Computed values

orthorhombic scandium(III) molybdate, oxygen vacancy, site 8d at 0.24 0.32 0.49
functional: r2SCAN with HSE06 band edges
remark: further charges may be stable
zero-phonon line for hole capture in charge state +1: 3.51 eV
relaxation energy E_rel (hole capture, initial charge +1): 0.98 eV
average phonon energy ⟨ħω⟩ for hole trapping at a defect of charge +1: 83 meV
lower bound on the Huang–Rhys factor S for hole capture in charge state +1: 11.9
classical NMP hole-capture barrier (initial charge state +1): 1.62 eV
PL peak position for radiative hole capture by the +1 charge state: 2.52 eV

2H-tungsten(IV) sulfide, sulfur vacancy
functional: HSE
zero-phonon line for hole capture in charge state -1: 1.18 eV
relaxation energy E_rel (hole capture, initial charge -1): 0.10 eV
average phonon energy ⟨ħω⟩ for hole trapping at a defect of charge -1: 24 meV
lower bound on the Huang–Rhys factor S for hole capture in charge state -1: 4.1
classical NMP hole-capture barrier (initial charge state -1): 2.95 eV
PL peak position for radiative hole capture by the -1 charge state: 1.08 eV

orthorhombic Na₂PtSe₂ (No. 36), bromine replacing selenium, site 4a at 0 0.22 0.5
functional: r2SCAN with HSE06 band edges
zero-phonon line for hole capture in charge state 0: 1.03 eV
relaxation energy E_rel (hole capture, initial charge 0): 0.54 eV
average phonon energy ⟨ħω⟩ for hole trapping at a defect of charge 0: 17 meV
lower bound on the Huang–Rhys factor S for hole capture in charge state 0: 31.9
classical NMP hole-capture barrier (initial charge state 0): 0.11 eV
PL peak position for radiative hole capture by the 0 charge state: 0.49 eV

ZrF4 (P21/c), interstitial H
functional: r2SCAN with HSE06 band edges
zero-phonon line for hole capture in charge state 0: 6.39 eV
relaxation energy E_rel (hole capture, initial charge 0): 1.28 eV
average phonon energy ⟨ħω⟩ for hole trapping at a defect of charge 0: 83 meV
lower bound on the Huang–Rhys factor S for hole capture in charge state 0: 15.4
classical NMP hole-capture barrier (initial charge state 0): 5.09 eV
PL peak position for radiative hole capture by the 0 charge state: 5.11 eV

orthorhombic Ca₂HfO₄ (No. 55), calcium vacancy
functional: r2SCAN with HSE06 band edges
zero-phonon transition energy for electron capture by the q = -1 defect: 4.22 eV
dFC (electron capture, initial charge state -1): 1.17 eV
avg. phonon energy (e⁻ capture at q = -1): 50 meV
lower bound on the Huang–Rhys factor S for electron capture in charge state -1: 23.4
classical nonradiative multiphonon (NMP) barrier for electron capture in charge state -1: 2.00 eV
emission maximum assuming radiative electron capture by a center of charge -1: 3.05 eV

orthorhombic scandium tungstate (No. 60), hydrogen at an interstitial site
functional: r2SCAN with HSE06 band edges
zero-phonon line for hole capture in charge state -1: 4.26 eV
relaxation energy E_rel (hole capture, initial charge -1): 2.48 eV
PL peak position for radiative hole capture by the -1 charge state: 1.78 eV
emission linewidth at 300 K for hole capture by the -1 charge state: 0.91 eV

monoclinic InGa₇N₈ (No. 8), native gallium interstitial
functional: r2SCAN with HSE06 band edges
zero-phonon line for hole capture in charge state +2: 2.10 eV
relaxation energy E_rel (hole capture, initial charge +2): 0.63 eV
average phonon energy ⟨ħω⟩ for hole trapping at a defect of charge +2: 63 meV
lower bound on the Huang–Rhys factor S for hole capture in charge state +2: 10.0
classical NMP hole-capture barrier (initial charge state +2): 0.85 eV
PL peak position for radiative hole capture by the +2 charge state: 1.47 eV

hexagonal Y₃CuGeSe₇ (No. 173), selenium vacancy, site 6c at 0.09 0.57 0.75
functional: r2SCAN with HSE06 band edges
remark: further charges may be stable
zero-phonon transition energy for electron capture by the q = +2 defect: 1.21 eV
classical nonradiative multiphonon (NMP) barrier for electron capture in charge state +2: 0.03 eV

tetragonal Mg₂HgZnSe₄ (No. 121), zinc vacancy
functional: r2SCAN+rVV10 with HSE06 band edges
remark: further charges may be stable
zero-phonon transition energy for electron capture by the q = -1 defect: 0.99 eV
dFC (electron capture, initial charge state -1): 0.50 eV
avg. phonon energy (e⁻ capture at q = -1): 21 meV
lower bound on the Huang–Rhys factor S for electron capture in charge state -1: 24.0
classical nonradiative multiphonon (NMP) barrier for electron capture in charge state -1: 0.12 eV
emission maximum assuming radiative electron capture by a center of charge -1: 0.49 eV

cubic Pb₂SmAl₃O₈ (No. 224), thallium replacing lead
functional: r2SCAN with HSE06 band edges
remark: further charges may be stable; The perfect crystal gains by a distortion that a defect or a carrier set off in another calculation, so it is probably unstable at 0 K, and these numbers are for the undistorted form
zero-phonon transition energy for electron capture by the q = 0 defect: 2.87 eV
dFC (electron capture, initial charge state 0): 1.29 eV
avg. phonon energy (e⁻ capture at q = 0): 43 meV
lower bound on the Huang–Rhys factor S for electron capture in charge state 0: 30.2
classical nonradiative multiphonon (NMP) barrier for electron capture in charge state 0: 0.49 eV
emission maximum assuming radiative electron capture by a center of charge 0: 1.58 eV

TlVO(SO4)2 (P212121), interstitial Tl
functional: r2SCAN with HSE06 band edges
remark: further charges may be stable
zero-phonon line for hole capture in charge state 0: 1.88 eV
relaxation energy E_rel (hole capture, initial charge 0): 0.60 eV
average phonon energy ⟨ħω⟩ for hole trapping at a defect of charge 0: 91 meV
classical NMP hole-capture barrier (initial charge state 0): 0.69 eV
PL peak position for radiative hole capture by the 0 charge state: 1.29 eV
emission linewidth at 300 K for hole capture by the 0 charge state: 0.56 eV

Sr2ZnMoO6 (I4/m), Mn on Zn's site
functional: r2SCAN with HSE06 band edges
zero-phonon transition energy for electron capture by the q = +3 defect: 2.63 eV
dFC (electron capture, initial charge state +3): 0.50 eV
avg. phonon energy (e⁻ capture at q = +3): 68 meV
emission maximum assuming radiative electron capture by a center of charge +3: 2.13 eV

monoclinic distrontium silicate, native oxygen interstitial
functional: r2SCAN with HSE06 band edges
remark: further charges may be stable
zero-phonon transition energy for electron capture by the q = -1 defect: 3.39 eV
dFC (electron capture, initial charge state -1): 2.07 eV
avg. phonon energy (e⁻ capture at q = -1): 72 meV
lower bound on the Huang–Rhys factor S for electron capture in charge state -1: 28.8
classical nonradiative multiphonon (NMP) barrier for electron capture in charge state -1: 0.21 eV
emission maximum assuming radiative electron capture by a center of charge -1: 1.33 eV

thoreaulite (SnTa₂O₆), tantalum on the tin site
functional: r2SCAN with HSE06 band edges
remark: further charges may be stable
zero-phonon transition energy for electron capture by the q = +3 defect: 1.75 eV
dFC (electron capture, initial charge state +3): 0.87 eV
avg. phonon energy (e⁻ capture at q = +3): 66 meV
lower bound on the Huang–Rhys factor S for electron capture in charge state +3: 13.2
classical nonradiative multiphonon (NMP) barrier for electron capture in charge state +3: 0.23 eV
emission maximum assuming radiative electron capture by a center of charge +3: 0.89 eV

orthorhombic NaTa₃O₈ (No. 72), nitrogen replacing oxygen, site 16k at 0.19 0.36 0.3
functional: r2SCAN with HSE06 band edges
remark: further charges may be stable
zero-phonon transition energy for electron capture by the q = 0 defect: 2.52 eV
dFC (electron capture, initial charge state 0): 1.14 eV
avg. phonon energy (e⁻ capture at q = 0): 51 meV
lower bound on the Huang–Rhys factor S for electron capture in charge state 0: 22.4
classical nonradiative multiphonon (NMP) barrier for electron capture in charge state 0: 0.42 eV
emission maximum assuming radiative electron capture by a center of charge 0: 1.38 eV

monoclinic diarsenic triselenide (No. 12), selenium on the arsenic site, site 4i at 0.12 0 0.43
functional: HSE
zero-phonon transition energy for electron capture by the q = +1 defect: 0.56 eV
dFC (electron capture, initial charge state +1): 0.62 eV
avg. phonon energy (e⁻ capture at q = +1): 12 meV
lower bound on the Huang–Rhys factor S for electron capture in charge state +1: 52.0
classical nonradiative multiphonon (NMP) barrier for electron capture in charge state +1: 0.00 eV

orthorhombic Na₂LuMoO₄(PO₄) (No. 73), lutetium vacancy
functional: r2SCAN with HSE06 band edges
remark: further charges may be stable
zero-phonon transition energy for electron capture by the q = -2 defect: 2.68 eV
dFC (electron capture, initial charge state -2): 1.18 eV
avg. phonon energy (e⁻ capture at q = -2): 82 meV
lower bound on the Huang–Rhys factor S for electron capture in charge state -2: 14.5
classical nonradiative multiphonon (NMP) barrier for electron capture in charge state -2: 0.47 eV
emission maximum assuming radiative electron capture by a center of charge -2: 1.50 eV

anatase titanium(IV) oxide (No. 141), tungsten replacing titanium
functional: HSE
remark: further charges may be stable
zero-phonon line for hole capture in charge state +1: 3.48 eV
relaxation energy E_rel (hole capture, initial charge +1): 0.76 eV
average phonon energy ⟨ħω⟩ for hole trapping at a defect of charge +1: 94 meV
lower bound on the Huang–Rhys factor S for hole capture in charge state +1: 8.1
PL peak position for radiative hole capture by the +1 charge state: 2.72 eV
emission linewidth at 300 K for hole capture by the +1 charge state: 0.65 eV

orthorhombic IrPTe (No. 61), phosphorus vacancy
functional: r2SCAN with HSE06 band edges
remark: further charges may be stable
zero-phonon line for hole capture in charge state 0: 0.96 eV
relaxation energy E_rel (hole capture, initial charge 0): 0.06 eV
PL peak position for radiative hole capture by the 0 charge state: 0.90 eV
emission linewidth at 300 K for hole capture by the 0 charge state: 0.13 eV

pseudowollastonite-type BaGeO3 (C2/c), Cl on O's site, site 8f at 0.22 0.41 0.39
functional: r2SCAN with HSE06 band edges
zero-phonon line for hole capture in charge state -1: 2.90 eV
relaxation energy E_rel (hole capture, initial charge -1): 1.34 eV
average phonon energy ⟨ħω⟩ for hole trapping at a defect of charge -1: 45 meV
lower bound on the Huang–Rhys factor S for hole capture in charge state -1: 29.8
classical NMP hole-capture barrier (initial charge state -1): 0.45 eV
PL peak position for radiative hole capture by the -1 charge state: 1.56 eV

orthorhombic Be₂PN₃ (No. 36), magnesium replacing beryllium
functional: r2SCAN with HSE06 band edges
remark: further charges may be stable
zero-phonon transition energy for electron capture by the q = +1 defect: 5.99 eV
dFC (electron capture, initial charge state +1): 0.73 eV
avg. phonon energy (e⁻ capture at q = +1): 103 meV
lower bound on the Huang–Rhys factor S for electron capture in charge state +1: 7.1
classical nonradiative multiphonon (NMP) barrier for electron capture in charge state +1: 9.48 eV
emission maximum assuming radiative electron capture by a center of charge +1: 5.26 eV

fergusonite lutetium orthoniobate (No. 15), zirconium replacing lutetium
functional: r2SCAN with HSE06 band edges
remark: further charges may be stable
zero-phonon line for hole capture in charge state 0: 4.24 eV
relaxation energy E_rel (hole capture, initial charge 0): 0.85 eV
average phonon energy ⟨ħω⟩ for hole trapping at a defect of charge 0: 78 meV
lower bound on the Huang–Rhys factor S for hole capture in charge state 0: 10.8
classical NMP hole-capture barrier (initial charge state 0): 3.40 eV
PL peak position for radiative hole capture by the 0 charge state: 3.39 eV

monoclinic AgGeSbO₅ (No. 15), silicon replacing antimony
functional: r2SCAN with HSE06 band edges
remark: further charges may be stable
zero-phonon transition energy for electron capture by the q = 0 defect: 0.90 eV
dFC (electron capture, initial charge state 0): 0.76 eV
avg. phonon energy (e⁻ capture at q = 0): 56 meV
lower bound on the Huang–Rhys factor S for electron capture in charge state 0: 13.7
classical nonradiative multiphonon (NMP) barrier for electron capture in charge state 0: 0.01 eV

Ga7Se10 (R32), I on Se's site, site 9d at 0.59 0 0
functional: r2SCAN+rVV10 with HSE06 band edges
remark: further charges may be stable
zero-phonon line for hole capture in charge state -1: 1.86 eV
relaxation energy E_rel (hole capture, initial charge -1): 0.72 eV
average phonon energy ⟨ħω⟩ for hole trapping at a defect of charge -1: 15 meV
lower bound on the Huang–Rhys factor S for hole capture in charge state -1: 47.6
classical NMP hole-capture barrier (initial charge state -1): 0.45 eV
PL peak position for radiative hole capture by the -1 charge state: 1.14 eV

orthorhombic ZnGaON (No. 29), nitrogen on the oxygen site
functional: r2SCAN with HSE06 band edges
zero-phonon transition energy for electron capture by the q = 0 defect: 1.62 eV
dFC (electron capture, initial charge state 0): 0.32 eV
avg. phonon energy (e⁻ capture at q = 0): 61 meV
emission maximum assuming radiative electron capture by a center of charge 0: 1.30 eV

cubic yttrium sesquioxide (No. 206), silicon replacing oxygen
functional: r2SCAN with HSE06 band edges
zero-phonon line for hole capture in charge state +3: 3.25 eV
average phonon energy ⟨ħω⟩ for hole trapping at a defect of charge +3: 53 meV
PL peak position for radiative hole capture by the +3 charge state: 2.28 eV

rhombohedral yttrium oxide fluoride (No. 166), oxygen on the fluorine site
functional: r2SCAN with HSE06 band edges
zero-phonon transition energy for electron capture by the q = 0 defect: 5.36 eV
dFC (electron capture, initial charge state 0): 1.41 eV
avg. phonon energy (e⁻ capture at q = 0): 48 meV
lower bound on the Huang–Rhys factor S for electron capture in charge state 0: 29.6
classical nonradiative multiphonon (NMP) barrier for electron capture in charge state 0: 2.77 eV
emission maximum assuming radiative electron capture by a center of charge 0: 3.95 eV

orthorhombic CsTmZnSe₃ (No. 63), cesium on the thulium site
functional: r2SCAN+rVV10 with HSE06 band edges
remark: further charges may be stable
zero-phonon transition energy for electron capture by the q = -1 defect: 1.82 eV
dFC (electron capture, initial charge state -1): 0.61 eV
avg. phonon energy (e⁻ capture at q = -1): 17 meV
lower bound on the Huang–Rhys factor S for electron capture in charge state -1: 37.0
classical nonradiative multiphonon (NMP) barrier for electron capture in charge state -1: 0.59 eV
emission maximum assuming radiative electron capture by a center of charge -1: 1.21 eV

rhombohedral CsMgH₃ (No. 166), native magnesium interstitial
functional: r2SCAN with HSE06 band edges
remark: further charges may be stable
zero-phonon line for hole capture in charge state +1: 2.65 eV
relaxation energy E_rel (hole capture, initial charge +1): 0.87 eV
average phonon energy ⟨ħω⟩ for hole trapping at a defect of charge +1: 98 meV
classical NMP hole-capture barrier (initial charge state +1): 0.92 eV
PL peak position for radiative hole capture by the +1 charge state: 1.78 eV
emission linewidth at 300 K for hole capture by the +1 charge state: 0.70 eV

monoclinic Y(SeO₃)F (No. 11), chlorine replacing oxygen, site 2e at 0.08 0.25 0.48
functional: r2SCAN with HSE06 band edges
zero-phonon line for hole capture in charge state -1: 3.17 eV
relaxation energy E_rel (hole capture, initial charge -1): 1.19 eV
average phonon energy ⟨ħω⟩ for hole trapping at a defect of charge -1: 54 meV
classical NMP hole-capture barrier (initial charge state -1): 0.82 eV
PL peak position for radiative hole capture by the -1 charge state: 1.98 eV
emission linewidth at 300 K for hole capture by the -1 charge state: 0.68 eV

orthorhombic perovskite LaTmO₃, thulium vacancy
functional: r2SCAN with HSE06 band edges
remark: further charges may be stable
zero-phonon transition energy for electron capture by the q = +1 defect: 5.09 eV
dFC (electron capture, initial charge state +1): 3.39 eV
emission maximum assuming radiative electron capture by a center of charge +1: 1.70 eV
photoluminescence linewidth at 300 K for recombination of a conduction-band electron with the defect in charge state +1: 1.07 eV

4H-aluminium nitride (No. 186), nitrogen on the aluminum site, site 2a at 0 0 0
functional: r2SCAN with HSE06 band edges
remark: further charges may be stable
zero-phonon line for hole capture in charge state -1: 2.84 eV
relaxation energy E_rel (hole capture, initial charge -1): 0.89 eV
average phonon energy ⟨ħω⟩ for hole trapping at a defect of charge -1: 65 meV
lower bound on the Huang–Rhys factor S for hole capture in charge state -1: 13.7
classical NMP hole-capture barrier (initial charge state -1): 1.06 eV
PL peak position for radiative hole capture by the -1 charge state: 1.95 eV